{"compound": "AlBSb2", "space_group": "P-4m2, No. 115", "method": "PBE+D3(BJ)", "unit-cell volume (Z = 1) [Å³]": 93.75}
{"compound": "V2Si", "space_group": "Pnma", "method": "r2SCAN meta-GGA", "unit-cell volume (Z = 4) [Å³]": 159.6}